First-principles data

Compound & Space group & Functional & Magnetic moment per formula unit [μB] \\
\hline
Hf3Co2Ga4 & P-6, hexagonal & r2SCAN & 0.00 \\
Ba4CaCu2O6(CO3) & Amm2, orthorhombic & r²SCAN+U+rVV10 & 0.00 \\